Simulation summary

r²SCAN gives Y₃Ni₂In₃ [P6̄2m] an E_hull of 48 meV/atom, an E_coh of 4.14 eV per atom, a Fermi-level density of states of 0.64 per eV per atom, a bare Sommerfeld coefficient of 12.08 mJ/(mol K²) and a density ρ of 6.87 g cm⁻³.